DFT results

Calculations on KYSiSe2S2 (P21) with r²SCAN yield a unit-cell volume (14 atoms) of 371.4 Å³.
Calculations on ZrTi2TaN4 (P2/m) with r²SCAN yield a unit-cell volume (8 atoms) of 83.36 Å³.
With PET-MAD-S 1.6 (machine-learned potential), we obtain for MgCd2Zn3S6 (P3m1) a unit-cell volume of 263.6 Å³ and a number of formula units Z of 1.
With r²SCAN, we obtain for Cs8AlO4 (I4/mcm) a unit-cell volume of 2780 Å³, a number of atoms in the cell of 52 and a volume per atom of 53.46 Å³.
With PET-MAD-S 1.6 (machine-learned potential), we obtain for AsGaS2Te (Imm2) (remark: doubtful: it relaxed to a cell whose proportions differ from the given one's by over 8%) a unit-cell volume of 571.8 Å³ and a number of formula units Z of 4.
Calculations on NiAuSn8 (C222) with r²SCAN yield a unit-cell volume (Z = 2) of 482.2 Å³.
With r²SCAN, we obtain for Nb3ON2 (P4/mmm) a unit-cell volume (Z = 1) of 75.90 Å³.
Calculations on MnCu2Al Heusler alloy with r²SCAN yield a unit-cell volume (16 atoms) of 208.1 Å³ and a volume per atom of 13.01 Å³.